{"formula": "Ba₂Co₂Pd₃Al₄", "sg": "Cmce", "xc": "DFT-PBE", "cell volume V (44 atoms) [Å³]": 876.9}
{"formula": "Pb₂ZrTiO₆", "sg": "P4mm", "xc": "DFT-r2SCAN", "conventional cell volume [Å³]": 137.0, "number of atoms in the cell": 10, "volume per atom [Å³]": 13.70}
{"formula": "MnPtO₄", "sg": "P-1", "xc": "vdW-DF-cx", "unit cell volume [Å³]": 65.92, "number of formula units Z": 1, "volume per atom [Å³]": 10.99}
{"formula": "Cs2GaVCl6", "sg": "Fm-3m", "xc": "r²SCAN+U+rVV10", "unit-cell volume (Z = 4) [Å³]": 1138}
{"formula": "In₅PAs₃Sb", "sg": "Imm2", "xc": "DFT-PBEsol", "unit cell volume (20 atoms) [Å³]": 576.7, "volume per atom [Å³]": 28.83}
{"formula": "HfTiW4", "sg": "F-43m", "xc": "PET-OMat-S (machine-learned potential)", "cell volume (24 atoms) [Å³]": 430.3}
{"formula": "C2H9B7Sb2", "sg": "Pna21", "xc": "r²SCAN+rVV10", "volume of the unit cell (80 atoms) [Å³]": 874.4}
{"formula": "BeZnTe₂", "sg": "P3m1", "xc": "PET-OMAD-S+D3(BJ) (machine-learned potential)", "unit-cell volume [Å³]": 96.44, "number of formula units Z": 1}
{"formula": "wolframite-type MgWO₄", "xc": "r²SCAN+rVV10", "unit cell volume [Å³]": 129.8, "number of atoms in the cell": 12}
{"formula": "SrAgP", "sg": "P-6m2", "xc": "DFT-PBEsol", "unit cell volume [Å³]": 68.41, "number of formula units Z": 1}
{"formula": "MgPb₄Te₂S₂Se", "sg": "C2/m", "xc": "DFT-r2SCAN", "cell volume (20 atoms) [Å³]": 572.9, "volume per atom [Å³]": 28.65}
{"formula": "wurtz-stannite Ag₂HgGeS₄", "sg": "Pmn2₁", "xc": "MACE-MPA-0+D3(BJ) (machine-learned potential)", "conventional cell volume [Å³]": 366.3, "number of atoms in the cell": 16}
{"formula": "Li₉Sb₂As", "sg": "Immm", "xc": "DFT-PBEsol", "cell volume [Å³]": 386.4, "number of formula units Z": 2}
{"formula": "NaBa₂CuO₄", "sg": "I4/mmm", "xc": "DFT-PBE", "unit cell volume (Z = 2) [Å³]": 262.2}
{"formula": "K₄U₅O₁₅(TeO₃)₂", "sg": "P-1", "xc": "DFT-r2SCAN", "unit cell volume (32 atoms) [Å³]": 548.2}
{"formula": "rock salt TlI", "xc": "DFT (LDA)", "conventional cell volume (Z = 4) [Å³]": 305.6}
{"formula": "γ-CuBr", "sg": "F-43m", "xc": "revTPSS", "unit cell volume (Z = 4) [Å³]": 180.4}
{"formula": "GaAl₂As₃", "sg": "I-4m2", "xc": "PET-OMAD-S (machine-learned potential)", "volume of the conventional unit cell (12 atoms) [Å³]": 274.2, "volume per atom [Å³]": 22.85}
{"formula": "AgGaTe₂", "sg": "R3m", "xc": "optB88-vdW", "unit cell volume (hexagonal axes) [Å³]": 324.5, "number of atoms in the cell": 12, "volume per atom [Å³]": 27.04}
{"formula": "AlGa3N4", "sg": "Pm", "xc": "PET-OMAD-S (machine-learned potential)", "cell volume [Å³]": 89.22, "number of formula units Z": 1, "volume per atom [Å³]": 11.15}
{"formula": "CaNi₂Si₂", "sg": "I4/mmm", "xc": "PET-OMat-S (machine-learned potential)", "cell volume [Å³]": 153.2, "number of formula units Z": 2}
{"formula": "Tl₂SnS₃", "sg": "Pnma", "xc": "r²SCAN+rVV10", "conventional cell volume (24 atoms) [Å³]": 667.2, "volume per atom [Å³]": 27.80}
{"formula": "Cu₃VTe₃Se", "sg": "R3m", "xc": "DFT-r2SCAN", "cell volume V (hexagonal axes, 24 atoms) [Å³]": 593.8, "volume per atom [Å³]": 24.74}
{"formula": "Co₂Zn₂Ge", "sg": "P-3m1", "xc": "DFT-HSE06", "conventional cell volume [Å³]": 66.57, "number of atoms in the cell": 5}
{"formula": "Mg₂Al₂Se₄S", "sg": "P3m1", "xc": "rev-vdW-DF2", "conventional cell volume [Å³]": 205.3, "number of atoms in the cell": 9}
{"formula": "Mg6Sb2N", "sg": "Fm-3m", "xc": "DFT-PBEsol", "conventional cell volume (Z = 4) [Å³]": 692.7, "volume per atom [Å³]": 19.24}
{"formula": "ScS", "sg": "P63/mmc", "xc": "MS-B86bl", "volume of the unit cell (Z = 2) [Å³]": 73.36}
{"formula": "Cs₂HfF₆", "sg": "P-3m1", "xc": "r²SCAN+rVV10", "unit cell volume [Å³]": 169.0, "number of atoms in the cell": 9, "volume per atom [Å³]": 18.78}
{"formula": "Sc₂CuSb", "sg": "I4/mmm", "xc": "DFT-r2SCAN", "unit-cell volume [Å³]": 155.5, "number of atoms in the cell": 8}
{"formula": "Sc2MnAg", "sg": "P4/mmm", "xc": "DFT-r2SCAN", "unit cell volume [Å³]": 78.52, "number of formula units Z": 1}
{"formula": "hcp Ti", "xc": "DFT-PBE", "unit cell volume [Å³]": 34.59, "number of atoms in the cell": 2, "volume per atom [Å³]": 17.30}
{"formula": "C₄H₉Cl₂F₃O₃PSSb", "sg": "P2₁/c", "xc": "HSE06+D3(BJ)", "remark": "doubtful: the cell isn't fully relaxed", "unit cell volume (96 atoms) [Å³]": 1293}